Calculated properties

WNi$_6$Au (P4/mmm)
functional: r2SCAN
Bader volume averaged over W sites: 13.2 Å³
Bader volume averaged over Ni sites: 10.8 Å³
Bader volume averaged over Au sites: 17.0 Å³

C$_8$H$_8$ClNO$_6$ (P$\bar{1}$)
functional: r²SCAN+rVV10 shifted to the HSE06 gap
direct-transition absorption onset at α = 1 × 10⁴ cm⁻¹: 4.01 eV
calculated optical absorption onset relative to E$_g$: 0.46 eV
direct-transition absorption onset at α = 10 × 10⁴ cm⁻¹: 4.04 eV
optical absorption coefficient for vertical transitions at a wavelength of 589 nm: 0.00 per μm
ideal solar cell efficiency η (thickness L = 0.5 μm, direct absorption): 0.0 %

cesium tetrachloroferrate(III) (Pnma), (001) slab, terminated by Cl over Cl and CsCl$_2$
functional: r²SCAN+U+rVV10
m$_{loc}$ of the uppermost Fe sites: 3.89 μ_B

Ti$_4$Mo$_4$C$_3$N (I4mm)
functional: BEEF-vdW
calculated bandgap energy: 0.0 eV

HgAlSBr (Cm)
functional: PBEsol
lowest zone-centre optic mode frequency (negative when imaginary): 11.83 cm^-1
mean high-frequency relative permittivity: 5.204
static refractive index n(0) averaged over directions: 2.281

Ca$_2$PdZn$_2$ (Immm)
functional: r2SCAN
incompressibility: 52 GPa

CsRhS$_2$ (C2/m)
functional: HSE06
calculated bandgap energy: 2.1 eV

Nb$_3$B$_2$ (P4/mbm), $\mathrm{Mo_{Nb}}$ (6-fold site), substitution level 1/18
functional: PBEsol
substitution energy E$_{sub}$: 0.4 eV

Ba$_5$In$_2$As$_6$ (Pbam)
functional: HSE06
calculated direct band gap: 0.58 eV
calculated energy gap including spin-orbit interaction: 0.56 eV
calculated smallest direct gap including spin–orbit coupling (SOC): 0.56 eV

Rh4Pd5Si4 (I4/m)
functional: r2SCAN
Rh 4d contribution to N(E$_F$) in states per eV per Rh atom: 0.86
Pd 4d contribution to N(E$_F$) in states per eV per Pd atom: 0.30
Si 3p contribution to N(E$_F$) in states per eV per Si atom: 0.32

LiBeP (P4/nmm), calculated at 600 K
functional: r2SCAN
median group velocity of heat-carrying phonons along the direction of lowest thermal conductivity: 3.3 km s⁻¹
median phonon scattering time for heat-carrying modes in the direction of poorest heat conduction: 1.8 ps

monolayer ZrNCl in contact with Ti(10$\bar{1}$1)
functional: r²SCAN+rVV10
remark: the sheet didn't stay whole
rigid work of separation: 1.483 J/m^2
vertical separation d$_z$ at the interface: 2.201 Å
contact work function: 4.217 eV
VL shift on addition of the two-dimensional layer: 0.157 eV

melilite-type Ca$_2$CoSi$_2$O$_7$
functional: r²SCAN+U
magnetic moment: 0.0 μ_B/atom

SrMg$_2$Au$_4$Al (R$\bar{3}$m)
functional: r2SCAN
incompressibility: 68 GPa

Li$_2$SbPO$_2$F$_6$ (P1)
functional: r2SCAN
average partial charge on lithium by Bader partitioning: 0.92 e
average partial charge on antimony by Bader partitioning: 2.20 e
average partial charge on phosphorus by Bader partitioning: 3.91 e
average partial charge on oxygen by Bader partitioning: -1.56 e
average partial charge on fluorine by Bader partitioning: -0.80 e

Sr$_3$LaP$_3$ (P2$_1$3)
functional: r²SCAN+SOC
valence-band split-off energy: 0.067 eV
valence-band spin splitting: 0.00 meV
spin-splitting energy ΔE (CB): 0.00 meV

GeSi5 (C2/m)
functional: HSE06
E$_f$: 0.0 eV atom⁻¹

SrAgSb2 (Pnma)
functional: r²SCAN+rVV10
ρ × λ (worst axis): 41.2 ×10⁻¹⁶ Ω m²

Ca3BiBrCl2 (P4/mmm)
functional: r²SCAN+D4
calculated minimum direct band gap: 1.997 eV

ZnMn$_3$O$_7$ (R$\bar{3}$)
functional: r²SCAN+U+rVV10 shifted to the HSE06 gap
n(0): 2.37
high-frequency dielectric constant: 5.60
refractive index at 589 nm: 2.49
double refraction at long wavelengths: 0.315
Δn at 589 nm: 0.362
Abbe number: 15

V$_3$Ni$_4$Pt (I4/mmm)
functional: r2SCAN
ρ × λ (worst axis): 15.6 ×10⁻¹⁶ Ω m²

Ta6AlGa (P-4m2)
functional: SevenNet-0 (machine-learned potential)
remark: without LO-TO splitting
highest phonon wavenumber at q = 0 (without LO–TO splitting): 260 cm^-1

LuTiSi (P4/nmm)
functional: r2SCAN
Lu 5d contribution to N(E$_F$) in states per eV per Lu atom: 0.56
Lu 4f contribution to N(E$_F$) in states per eV per Lu atom: 0.002
Ti 3d contribution to N(E$_F$) in states per eV per Ti atom: 0.58
Si 3p contribution to N(E$_F$) in states per eV per Si atom: 0.098

gamma-CuTi-type TiAg, $\mathrm{Sb_{Ti}}$, substitution level 1/16
functional: vdW-DF-cx
near-Fermi-level density of states (DOS, window half-width ≈ 0.4 eV): 0.634 states/eV per atom

orthorhombic lanthanum gallate (Pnma), $\mathrm{C_{O}}$ (site 1 of 2), substitution level 1/24
functional: PBEsol+D3(BJ)
remark: doubtful: it includes the strain energy of another functional's geometry
substitution energy E$_{sub}$: 8.7 eV

Y$_2$SiSe (I4$_1$/amd)
functional: r²SCAN+rVV10
magnetic moment: 0.0 μ_B/atom

Ge$_3$Te$_2$Se (Pmmn), conduction-band electrons
functional: HSE06+SOC
(S²σ/τ)_max at T = 600 K: 140 ×10¹⁰ W/(m K² s)

LaCeO$_2$Te (I4mm)
functional: r2SCAN
calculated bandgap energy: 0.6 eV

HfNiAs (P$\bar{6}$m2)
functional: r2SCAN
Hf 5d contribution to N(E$_F$) in states per eV per Hf atom: 1.03
Ni 3d contribution to N(E$_F$) in states per eV per Ni atom: 0.51
As 4s contribution to N(E$_F$) in states per eV per As atom: 0.013
As 4p contribution to N(E$_F$) in states per eV per As atom: 0.080

Pb$_5$Ga$_3$F$_{19}$ (I4cm)
functional: HSE06
calculated bandgap energy: 6.2 eV

cesium guanidinate (Pnma), nitrogen 1s core state
functional: HSE06
E$_B$ referred to the valence-band maximum (VBM): 395.95 eV

lithium barium hydride (Pm$\bar{3}$m), calculated at 300 K
functional: r2SCAN
phonon thermal conductivity (κ$_{ph}$): 8.4 W/(m·K)
isotopically pure κ$_{ph}$: 8.9 W/(m·K)
lattice contribution to the thermal conductivity with 100 nm grains: 5.1 W/(m·K)
thermal diffusivity α (lattice only): 4.5 mm²/s
C$_V$ per unit volume: 1.85 MJ/(m³ K)
heat-capacity-weighted anharmonic linewidth (% of frequency): 3.4